Sr$_2$CuIn$_3$ (space group Cm) by r²SCAN+SOC => unit cell volume 329.0 Å³, number of formula units Z 2, volume per atom 27.42 Å³
Pd$_8$Si$_2$P (space group C2/m) by r2SCAN meta-GGA => unit cell volume (Z = 2) 315.7 Å³, volume per atom 14.35 Å³
Hg$_2$AsCl (space group P3m1) by PET-MAD-S 1.6 (machine-learned potential) => unit cell volume (Z = 1) 121.9 Å³, volume per atom 30.49 Å³
Tc$_3$As (space group C2/m) by GGA-PBEsol => unit cell volume 222.1 Å³, number of atoms in the cell 16
BaSrW2O6 (space group Fm-3m) by GGA-PBEsol => unit cell volume 513.9 Å³, number of formula units Z 4
PaCo$_2$Si$_2$ (space group I4/mmm) by r2SCAN meta-GGA => unit cell volume 147.1 Å³, number of formula units Z 2
FeB$_2$O$_3$F$_2$ (space group C2) by r²SCAN+U => unit cell volume (32 atoms) 310.4 Å³
akimotoite (magnesium metasilicate) (space group R$\bar{3}$) by PET-OMAD-S (machine-learned potential) => unit cell volume (hexagonal axes, Z = 6) 265.5 Å³
Ba$_3$ZnO$_4$ (space group R3m) by r2SCAN meta-GGA => unit cell volume (hexagonal axes, 24 atoms) 483.4 Å³
Ti$_2$TlC (space group P6$_3$/mmc) by GGA-PBEsol => unit cell volume (Z = 2) 119.4 Å³
Al5P3Se3 (space group Pmm2) by SCAN+rVV10 => unit cell volume (Z = 1) 244.5 Å³
Ba$_2$Ag$_3$O$_4$Br$_2$ (space group I4/mmm) by r2SCAN meta-GGA => unit cell volume (Z = 2) 496.3 Å³
rock-salt TaC (space group Fm-3m) by r2SCAN meta-GGA => unit cell volume 88.88 Å³, number of atoms in the cell 8
Nb$_3$Co$_2$Al$_3$ (space group P$\bar{6}$2m) by r2SCAN meta-GGA => unit cell volume 123.1 Å³, number of formula units Z 1
YNiGe3 (space group Cmmm) by r2SCAN meta-GGA => unit cell volume 358.0 Å³, number of formula units Z 4
iron(II) oxide (space group C2/c) by r²SCAN+U => unit cell volume 82.40 Å³, number of formula units Z 4
In$_2$GaAsSb$_2$ (space group P3m1) by SG4 => unit cell volume 364.0 Å³, number of atoms in the cell 12, volume per atom 30.34 Å³
TiNi3Al8 (space group C222) by PET-OMat-S (machine-learned potential) => unit cell volume 371.8 Å³, number of atoms in the cell 24
TlFeCrF$_6$ (space group Cc) by r²SCAN+U => unit cell volume 599.8 Å³, number of atoms in the cell 36, volume per atom 16.66 Å³
RbAcGeSe$_4$ (space group P2$_1$) by r²SCAN+rVV10 => unit cell volume 442.0 Å³, number of formula units Z 2
CdPo (space group F-43m) by GGA-PBEsol => unit cell volume (Z = 4) 299.2 Å³, volume per atom 37.40 Å³
Ta$_2$Br (space group C2/m) by GGA-PBEsol => unit cell volume (6 atoms) 111.4 Å³, volume per atom 18.57 Å³
Ti$_4$CN$_3$ (space group Pm$\bar{3}$m) by r2SCAN meta-GGA => unit cell volume (Z = 1) 76.96 Å³, volume per atom 9.620 Å³
TiTa3Ru4 (space group Cmmm) by DFT-LDA => unit cell volume (16 atoms) 237.2 Å³
lanthanum sulfide chloride (space group Pnma) by SevenNet-l3i5 (machine-learned potential) => unit cell volume (12 atoms) 290.5 Å³
2H-germanium by DFT-LDA => unit cell volume 87.29 Å³, number of atoms in the cell 4
C16 Zr2Ni (space group I4/mcm) by EAM (force field) => unit cell volume (12 atoms) 213.4 Å³
Pb$_2$CdNpO$_6$ (space group P2$_1$/c) by r²SCAN+U => unit cell volume (20 atoms) 305.6 Å³
Ga$_3$In$_2$As$_4$Sb (space group R3m) by PET-OMat-S+D3(BJ) (machine-learned potential) => unit cell volume (hexagonal axes) 790.6 Å³, number of atoms in the cell 30, volume per atom 26.35 Å³
K$_2$UNpS$_4$ (space group P2/m) by r²SCAN+rVV10 => unit cell volume (8 atoms) 215.0 Å³
Ba$_2$ZrTiO$_6$ (space group P4/mmm) by PET-OMAD-S (machine-learned potential) => unit cell volume 135.7 Å³, number of formula units Z 1
VNbCP (space group R3m) by GGA-PBEsol => unit cell volume (hexagonal axes) 147.2 Å³, number of atoms in the cell 12